Task: estimate the r²SCAN result for tetragonal ordered RhIn0.5Ga0.5 (P4/mmm).
Answer: E_f -0.56 eV atom⁻¹

Q: What does r²SCAN give for ZrTiN (C2/m)?
A: The bulk modulus K is 165 GPa.

Q: What does r²SCAN give for the (110) surface of half-Heusler MnPtSn (F-43m) (ending in MnPtSn over MnPtSn)?
A: The magnetization integrated within the sphere around each topmost Mn atom is 4.22 μ_B.

Q: What does GGA-PBEsol give for monoclinic ordered Cd0.4Hg0.4Zn0.2Se (Cm) (+1.5% biaxial strain parallel to (001))?
A: The energy relative to the unstrained structure is 2.259 meV per atom and the average in-plane normal stress (+ tensile, − compressive) is 0.878 GPa.

Q: What does r²SCAN give for orthorhombic Hf3NbPd8 (Immm)?
A: The average volume per atom is 16.6 Å³ per atom.

Q: What does r²SCAN give for tetragonal ZrRh4Zn2Ga (P4/mmm)?
A: The electronic density of states at the Fermi level N(EF) is 0.23 per eV per atom.

Q: What does r²SCAN give for rhombohedral Ba7Ir12B12 (R-3m)?
A: The real part of the dielectric function at 633 nm is 11 and the imaginary part of the dielectric function at 633 nm is 13.

Task: estimate the vdW-DF2 result for dhcp La.
Answer: orientation-averaged shear modulus G 13.8 GPa, isotropic Young's modulus 35.3 GPa, Poisson's ratio (polycrystalline average) 0.281, elastic stiffness c11 46.2 GPa, elastic stiffness c12 20.5 GPa and elastic stiffness c13 14.6 GPa
As measured, it has a shear modulus of 14.9 GPa (dhcp), a Young's modulus of 38 GPa (dhcp) and a Poisson's ratio of 0.29 (polycrystal, 298 K).

Q: What does r²SCAN give for HgAl2Se4 (Fd-3m)?
A: The static εr is 15.9.

Task: estimate the r²SCAN result for amorphous Nd2O3 on 3C-SiC (remark: a learned potential made the glass; this method failed its lab check).
Answer: dielectric film density 6.466 g cm⁻³ and insulator ε∞ 4.085

Q: What does rMGGAC give for Be2CdZnSe4 (Amm2)?
A: The electron band mass is 0.24 m_e.

Task: estimate the HSE result for Rb12NpO7 (R-3).
Answer: calculated band-gap energy 0.00 eV

Task: estimate the r²SCAN+rVV10 with HSE06 band edges result for a tellurium antisite on the sulfur site in orthorhombic Sr3TeS2 (Immm).
Answer: charge-state transition level (+1/0) referenced to the VBM 0.01 eV and charge-state transition level (+1/0) under the CBM 2.64 eV

Task: estimate the r²SCAN+U result for monoclinic K2SrV3F12 (C2/m).
Answer: E_f -3.33 eV atom⁻¹

Task: estimate the DFT-LDA result for hexagonal TiRhAl2 (P-6m2) (with the lattice vectors of TiAgAl2).
Answer: softest optical mode frequency at q = 0 (negative if unstable) 110.7 cm-1

Q: What does r²SCAN give for the (10-10) surface of LiDySn (P63mc) (ending in Li2Sn2 over 2 Dy)?
A: The work function φ is 3.92 eV.

Task: estimate the PET-OMat-S (machine-learned potential) result for a neutral nitrogen vacancy (site 2 of 8) in monoclinic GaAl4B3N8 (Cm) (pure-element reservoirs, 32-atom supercell).
Answer: defect formation energy 4.00 eV

Task: estimate the r²SCAN result for hexagonal Hf3CdB4 (P-6m2).
Answer: bulk modulus K 171 GPa

Q: What does r²SCAN+rVV10 shifted to the HSE06 gap give for triclinic C20H24CuN18O8 (P-1)?
A: The n(589 nm) at 14° from the a axis is 1.61, the refractive index at 589 nm for light polarized at 44° to b is 1.71 and the index of refraction at 589 nm for light polarized 30° from the c-axis is 1.74.

Task: estimate the r²SCAN result for monoclinic NdAlGe2O7 (P2_1/c) (300 K).
Answer: cubic anharmonic force as a percentage of the harmonic force at classical thermal displacements 14, percent of heat-carrying phonon scattering due to four-phonon processes 5 and tunnelling contribution as a percentage of thermal conductivity 8

Task: estimate the r²SCAN result for γ-Ba4Ta2O9 (P6_3/m).
Answer: temperature derivative of thermal pressure in the a direction at 300 K 2.1 MPa/K, thermal pressure coefficient along the b axis at 300 K 2.1 MPa/K and compressive thermal stress along c per unit temperature rise in a fixed cell at 300 K 0.64 MPa/K

Q: What does r²SCAN+U give for trigonal CsFeCr2O8 (P-3)?
A: The number of 2p electrons per oxygen atom in filled states is 4.7 and the occupied O 2p band center relative to the valence band maximum is -2.14 eV.

Task: estimate the r²SCAN result for tetragonal PdPt5Ag2 (I4/mmm).
Answer: modulus of elasticity in shear 56.0 GPa, elastic modulus (E) 154 GPa, Poisson ratio (ν) 0.37, mass per unit volume 17.2 g cm⁻³, bulk modulus B 200 GPa and A^U 0.95

Q: What does r²SCAN+rVV10 give for Ge4Te2SeS (Fmm2)?
A: The Bader volume averaged over Ge sites is 19.8 Å3, the Bader volume averaged over Te sites is 31.6 Å3, the Bader volume averaged over Se sites is 28.4 Å3 and the Bader volume averaged over S sites is 26.7 Å3.

Task: estimate the rev-vdW-DF2+SOC result for orthorhombic Mn2SnS4 (Cmmm) (shear strain of +1.5% between the [010] and [100] directions).
Answer: magnetic moment 0.00 μ_B/atom

Task: estimate the r²SCAN result for orthorhombic Ag3TaS4 (Pmn2_1).
Answer: average volume per atom 23.5 Å³ per atom

Task: estimate the r²SCAN result for cubic Zr2Ru6C (Fm-3m).
Answer: mass per unit volume 10.40 g cm⁻³, average nearest-neighbour interatomic distance 2.227 Å, cell length a 7.996 Å and ⟨d⟩ from the Zr site to its 12 NNs 2.828 Å

Task: estimate the r²SCAN result for triclinic CaGe2O5 (P-1).
Answer: magnetic moment 0.00 μ_B/atom

Task: estimate the r²SCAN result for tetragonal CrPd6Te (P4/mmm).
Answer: electric field gradient (EFG) Vzz at chromium nuclei -0.47 ×10²¹ V/m², asymmetry parameter of the electric field gradient at Cr 0.00, Cr quadrupolar coupling constant CQ (absolute value) 1.69 MHz, maximum chromium nuclear quadrupole resonance (NQR) frequency 0.847 MHz, electric field gradient (EFG) Vzz at tellurium nuclei 1.72 ×10²¹ V/m² and asymmetry parameter of the electric field gradient at Te 0.00

Q: What does r²SCAN give for SrCO3 (P21/m)?
A: The vibrational free energy F_vib at T = 50 K is 96 meV per atom, the vibrational free energy F_vib at T = 100 K is 94 meV per atom, the vibrational free energy F_vib at T = 200 K is 83 meV per atom, the vibrational free energy F_vib at T = 298 K is 66 meV per atom, the vibrational free energy F_vib at T = 600 K is -20 meV per atom and the vibrational free energy F_vib at T = 1000 K is -184 meV per atom.

Task: estimate the r²SCAN+rVV10 result for La4SiSbS2 (P2/m).
Answer: electronic density of states at the Fermi level N(EF) 0.30 per eV per atom

Q: What does PET-OMAD-S (machine-learned potential) give for Ta2Mo3W3 (Pmmn) (2 + 2 superlattice)?
A: The E_f is -0.09 eV atom⁻¹.